Computed values

BaHfSe3 (P-1) | r2SCAN+rVV10 | calculated density 6.48 g/cm^3 | formation energy with respect to competing phases 43 meV atom⁻¹ | E_coh per atom 5.30 eV atom⁻¹
TaNbTi (Imma), in the TaNbMn lattice | PBEsol+SOC | calculated bandgap 0.00 eV
Al6N3P2As (Pmm2) | r²SCAN | calculated density 3.800 g/cm^3 | average nearest-neighbour interatomic distance 2.133 Å | cell parameter a 3.066 Å | lattice constant b 4.742 Å | c-axis length 10.24 Å | first-shell ⟨d⟩ at the Al site 2.191 Å
lead zirconate (Pbam), Pb_Zr defect, in the growth environment that most promotes this defect | r2SCAN with HSE06 band edges | formation energy at the VBM for charge state -1 3.12 eV | formation energy at the VBM for charge state -2 4.75 eV | formation energy at the VBM for charge state -3 8.71 eV | formation energy at the VBM for charge state -4 12.55 eV